Calculated properties

Compound & Space group & Method & Remark & Result \\
\hline
InAl2As2Sb & I-4m2 & GW (G₀W₀@PBE) & - & computed E$_{g}$^dir 1.384 eV \\
As$_{2}$Ba$_{2}$Mn$_{3}$O$_{2}$ & I4/mmm & DFT (r2SCAN) & - & maximum local magnetic moment 3.96 μB; magnetization 0.00 T; unsigned degree of spin polarisation at E$_{F}$ 0.0 %; energy change from FM to the most stable non-FM ordering -298 meV per magnetic atom \\
BaPd$_{5}$ & P6/mmm & BEEF-vdW & - & average volume per atom 20 Å^3/atom \\
K3ErO3 & C2/m & hybrid DFT (HSE06) & 4f levels left out & computed band gap 3.7 eV \\